Simulation summary

Li2AuGa (F-43m) by PET-OMAD-S (machine-learned potential) => cell volume V 231.1 Å³, number of atoms in the cell 16